Simulation summary

Within GGA-PBE, tetragonal Mn6InGaC2 (P4/mmm) is found to have a unit-cell volume of 116.7 Å³, a number of formula units Z of 1 and a volume per atom of 11.67 Å³.
Within r²SCAN, B8 MnO is found to have a unit-cell volume (Z = 2) of 43.08 Å³ and a volume per atom of 10.77 Å³.
orthorhombic In2Ga4S9 (Cmc21) was studied in r2SCAN+rVV10, where its unit-cell volume equals 1291 Å³, its number of atoms in the cell equals 60 and its volume per atom equals 21.52 Å³.
monoclinic PtPdNi6Si4 (Pm) was studied in GGA-PBEsol, where its unit-cell volume equals 139.3 Å³, its number of formula units Z equals 1 and its volume per atom equals 11.61 Å³.
Within r2SCAN+D3(BJ), NaIn3P2Te2 (P-4m2) is found to have a unit-cell volume of 245.9 Å³, a number of atoms in the cell of 8 and a volume per atom of 30.73 Å³.
Within MACE-MPA-0 (machine-learned potential), rhombohedral AlGaO3 (R32) is found to have a unit-cell volume (hexagonal axes, 30 atoms) of 280.0 Å³.
rhombohedral Ge2SiC (R3m) was studied in PET-OMAD-S (machine-learned potential), where its unit-cell volume (hexagonal axes) equals 195.7 Å³ and its number of formula units Z equals 3.
Within r²SCAN, rhombohedral GaGeS (R-3m) is found to have a unit-cell volume (hexagonal axes, Z = 6) of 412.6 Å³.
Within r²SCAN, tetragonal Li5PS (P4/mmm) is found to have a unit-cell volume of 98.01 Å³ and a number of atoms in the cell of 7.
Within r2SCAN+D3(BJ), trigonal Pt5SSe8Te (P3m1) is found to have a unit-cell volume (15 atoms) of 315.7 Å³.
Within r²SCAN, double perovskite Sr2MgOsO6 is found to have a unit-cell volume of 244.2 Å³, a number of formula units Z of 2 and a volume per atom of 12.21 Å³.
trigonal In2Al6N5As3 (P3m1) was studied in GGA-PBEsol, where its unit-cell volume equals 247.3 Å³ and its number of atoms in the cell equals 16.
trigonal In6GaAlN8 (P3m1) was studied in MACE-MPA-0 (machine-learned potential), where its unit-cell volume equals 235.5 Å³ and its number of formula units Z equals 1.
Within HSE06, BaSrScNbO6 (R3) is found to have a unit-cell volume (hexagonal axes) of 405.2 Å³, a number of atoms in the cell of 30 and a volume per atom of 13.51 Å³.
tetragonal HfGaSe (P4/nmm) was studied in vdW-DF3-opt2, where its unit-cell volume equals 111.7 Å³ and its number of formula units Z equals 2.
orthorhombic CdHgZnSe3 (C222) was studied in GGA-PBEsol, where its unit-cell volume (24 atoms) equals 633.8 Å³.
Within GGA-PBEsol, Hf2ZrTiO8 (P1) is found to have a unit-cell volume of 132.3 Å³ and a number of atoms in the cell of 12.
Within r2SCAN+U, trigonal TlPbFeF6 (P3) is found to have a unit-cell volume of 142.2 Å³ and a number of atoms in the cell of 9.
Within PET-MAD-S 1.6 (machine-learned potential), rhombohedral SrHg2As2 (R-3m) is found to have a unit-cell volume (hexagonal axes) of 427.2 Å³ and a number of atoms in the cell of 15.
Ca6SnTe7F42 (R3) was studied in r²SCAN, where its unit-cell volume (hexagonal axes) equals 3069 Å³ and its number of atoms in the cell equals 168.
monoclinic Sb2CrS6 (C2/m) was studied in r2SCAN+rVV10, where its unit-cell volume equals 392.7 Å³ and its number of atoms in the cell equals 18.
Within r²SCAN, hexagonal RbMo3S3 (P63/m) is found to have a unit-cell volume of 317.2 Å³ and a number of formula units Z of 2.
monoclinic FePd4Mn4 (C2/m) was studied in PET-OMat-S (machine-learned potential) (remark: not the ground state), where its unit-cell volume equals 265.2 Å³, its number of atoms in the cell equals 18 and its volume per atom equals 14.73 Å³.
Within r²SCAN, ZrPt2In (Pm-3m) is found to have a unit-cell volume (Z = 4) of 296.1 Å³.
orthorhombic SnZrS3 (Pnma) was studied in r²SCAN, where its unit-cell volume equals 498.5 Å³, its number of atoms in the cell equals 20 and its volume per atom equals 24.93 Å³.
Within LDA, zinc-blende GaSb (F-43m) is found to have a unit-cell volume of 222.2 Å³ and a number of formula units Z of 4.
rhombohedral MgGa2GeO6 (R3) was studied in GGA-PBEsol, where its unit-cell volume (hexagonal axes, 30 atoms) equals 291.9 Å³ and its volume per atom equals 9.731 Å³.
tetragonal SrBaOsO4 (I4mm) was studied in r²SCAN, where its unit-cell volume (14 atoms) equals 202.8 Å³.
alpha-VIr was studied in PET-OMAD-S (machine-learned potential), where its unit-cell volume equals 106.8 Å³ and its number of atoms in the cell equals 8.
Within MACE-MPA-0 (machine-learned potential), trigonal HgCdSTe (P3m1) is found to have a unit-cell volume (4 atoms) of 127.7 Å³.
Within GGA-PBEsol, tetragonal Sr2TiNbO6 (P4/mmm) is found to have a unit-cell volume (Z = 1) of 124.1 Å³.
Within PBE0, triclinic KSbSe2 (P-1) is found to have a unit-cell volume (16 atoms) of 539.2 Å³.